Simulation summary

- NASICON-type NaSn2P3O12 (space group #148), conduction electrons: r2SCAN + spin-orbit coupling S (600 K, doping 1e+18 cm⁻³) -497 μV K⁻¹, S (600 K, doping 1e+19 cm⁻³) -302 μV K⁻¹, S (600 K, doping 1e+20 cm⁻³) -126 μV K⁻¹